DFT results

Within HSE06+SOC, valence-band holes in As2 Ba2 O2 Zn3 in I4/mmm is found to have a largest ratio of power factor to scattering time at 300 K with a thermopower of at least 100 μV/K in magnitude of 5.4 ×10¹⁰ W/(m K² s) and a largest ratio of power factor to scattering time at 600 K with a thermopower of at least 100 μV/K in magnitude of 22 ×10¹⁰ W/(m K² s).
Valence-band holes in In2S5 (indium sulfide) in Cc was studied in r2SCAN+SOC, where its maximum power factor per unit relaxation time (PF/τ) at 300 K equals 11 ×10¹⁰ W/(m K² s), its maximum power factor per unit relaxation time (PF/τ) at 600 K equals 19 ×10¹⁰ W/(m K² s) and its maximum power factor per unit relaxation time (PF/τ) at 900 K equals 22 ×10¹⁰ W/(m K² s).
Within HSE06+SOC, electron transport in InSnF3 (indium tin fluoride) in Cm is found to have a maximum power factor per unit relaxation time (PF/τ) at 300 K of 20 ×10¹⁰ W/(m K² s), a maximum power factor per unit relaxation time (PF/τ) at 600 K of 51 ×10¹⁰ W/(m K² s) and a maximum power factor per unit relaxation time (PF/τ) at 900 K of 80 ×10¹⁰ W/(m K² s).
Within HSE06+SOC, electrons in SrSn3Se4 in Pm is found to have a maximum power factor per unit relaxation time (PF/τ) at 300 K of 9.3 ×10¹⁰ W/(m K² s), a maximum power factor per unit relaxation time (PF/τ) at 600 K of 22 ×10¹⁰ W/(m K² s) and a maximum power factor per unit relaxation time (PF/τ) at 900 K of 39 ×10¹⁰ W/(m K² s).